First-principles data

Formula & Space group & Theory & Remark & Result \\
\hline
LaInOSe$_2$ & Aem2, #39 & r²SCAN & signs depend on the cell's orientation & second-harmonic coefficient (d32) 9.92 pm/V; second-harmonic coefficient (d33) -8.84 pm/V; second-harmonic coefficient (d31) -1.56 pm/V \\
La$_3$AsS$_6$ & Cmc2$_1$, #36 & r²SCAN & signs depend on the cell's orientation & second-harmonic coefficient (d33) -66.5 pm/V; second-harmonic coefficient (d32) -4.98 pm/V; second-harmonic coefficient (d31) 3.38 pm/V \\